trigonal rubidium tin fluoride (Rb2SnF6) (#164), (10-10) surface, slab thickness = 5.4 Å; GGA-PBEsol; calculated smallest direct gap 5.142 eV
HfZr (P-6m2); GGA-PBEsol; resistivity at 300 K of a square wire 8 nm wide 62.3 μΩ cm
trigonal tantalum vanadium iodide (TaVI6) (#162); r2SCAN+rVV10 (remark: the magnetic order is undecided); magnetic moment 0.00 μB per atom
orthorhombic rubidium molybdenum fluoride (Rb2MoF6) (#36); r2SCAN+U; formation energy -2.99 eV per atom
zincblende GaSb, biaxial ε∥ = +1%, (110) plane; GGA-PBEsol; volume 28.9 Å³ per atom
orthorhombic lithium barium bromide (LiBaBr3) (#63); r²SCAN; electronic permittivity 3.35; lowest optical vibration at Γ -88 cm⁻¹; highest vibration at Γ, with the longitudinal shift 317 cm⁻¹
orthorhombic zirconium titanium arsenide (ZrTi2As2) (#62); r²SCAN; density 6.30 g/cm³; cohesive energy 5.24 eV/atom; states at Fermi level 0.542 per eV per atom
trigonal Ga3SbTe2 (#156); r2SCAN+rVV10; density 5.45 g/cm³; energy above competing phases 32 meV/atom; cohesive energy 3.13 eV/atom